Simulation summary

| formula | symmetry | theory | absorption cross section per particle volume (C_abs/V) for a small sphere immersed in water, 400 to 700 nm [μm²/μm³] | absorption cross section per particle volume (C_abs/V) for a small sphere immersed in water, 700 to 1350 nm [μm²/μm³] |
|---|---|---|---|---|
| Au₃Cu₁₂Pd | P4/mmm | r²SCAN | 25 | 2.5 |